Simulation summary

rhombohedral Ru₄CuAl₃ [R3̄m, No. 166] by DFT-PBEsol → ΔHf -0.35 eV atom⁻¹
trigonal Ta₃NbW₂C₃ [P3m1, No. 156] by RPA@r²SCAN → ΔHf -0.48 eV atom⁻¹
Pb4S3Se [Pmmm] by DFT (r2SCAN) → ΔHf -0.68 eV atom⁻¹
rhombohedral Cu₃VSSe₃ [R3m, No. 160] by DFT (r2SCAN) → ΔHf -0.62 eV atom⁻¹
rhombohedral ZnIn₄P₄S [R3m, No. 160] by DFT (r2SCAN) → ΔHf -0.46 eV atom⁻¹
orthorhombic BeHgZnSe₃ [Imm2, No. 44] by PBEsol+D3 → ΔHf -0.50 eV atom⁻¹
hexagonal Ba₃Ti₃O₆(BO₃)₂ [P6̄2m, No. 189] by hybrid DFT (HSE06) → ΔHf -3.07 eV atom⁻¹
orthorhombic LiMnOs₃ [P2₁2₁2₁, No. 19] by DFT (r2SCAN) → ΔHf 0.14 eV atom⁻¹
triclinic Mo₉Si [P1̄, No. 2] by DFT (r2SCAN) → ΔHf -0.05 eV atom⁻¹
NbI5 [P-1] by DFT-PBE → ΔHf -0.45 eV atom⁻¹ [measured: NbI5 (phase not stated): formation enthalpy -268.6 kJ/mol (298 K)]
tetragonal ordered Ta₀.₂₅Nb₀.₇₅Cr₂ [P4̄m2, No. 115] by BEEF-vdW (remark: doubtful: it includes the strain energy of another functional's geometry) → ΔHf -0.04 eV atom⁻¹
CaCoSi [P4/nmm] by hybrid DFT (HSE06) (remark: doubtful: it includes the strain energy of another functional's geometry) → ΔHf -0.35 eV atom⁻¹